Computed values

* TeO₃(011̄2)/rhombohedral Ga₂O₃(011̄2) heterojunction, fit 2: r2SCAN+rVV10 with HSE06 band edges band offset VBM(film) − VBM(substrate) -0.733 eV, band offset CBM(film) − CBM(substrate) -2.22 eV
* Cr₂O₃(011̄2)/hexagonal GaN(112̄0) heterojunction: r2SCAN+rVV10 with HSE06 band edges band offset VBM(film) − VBM(substrate) -0.51 eV, band offset CBM(film) − CBM(substrate) 0.83 eV
* LaOF(001)/CuPN₂(101) heterojunction: r2SCAN+rVV10 with HSE06 band edges band offset VBM(film) − VBM(substrate) -0.434 eV, band offset CBM(film) − CBM(substrate) 2.67 eV
* F-43m GaP(111)B on R3m InSe(0001): r2SCAN+rVV10 with HSE06 band edges band offset VBM(film) − VBM(substrate) -0.62 eV, band offset CBM(film) − CBM(substrate) 0.47 eV